Computed values

MgHF in Pmn21 by DFT-HSE06 → unit cell volume 63.51 Å³, number of atoms in the cell 6
BaGeN2 in #122 by DFT-PBEsol → unit-cell volume 247.6 Å³, number of atoms in the cell 16
MgGeSi2As4 in #82 by DFT-PBEsol → unit cell volume (Z = 2) 369.3 Å³, volume per atom 23.08 Å³
CoRh6Au in #123 by DFT-r2SCAN (remark: not the ground state) → unit cell volume 111.4 Å³, number of atoms in the cell 8
Ti5VC4 in #164 by PET-OMat-S (machine-learned potential) → cell volume (10 atoms) 120.4 Å³
Ge2Sn3S6Se4 in #156 by PET-OMat-S+D3(BJ) (machine-learned potential) → unit cell volume 339.0 Å³, number of formula units Z 1, volume per atom 22.60 Å³
Tl3SiTe3 in P-1 by r2SCAN+rVV10 → unit cell volume (28 atoms) 933.2 Å³
CdCuO2 in P-4m2 by SevenNet-l3i5 (machine-learned potential) → unit-cell volume 49.08 Å³, number of atoms in the cell 4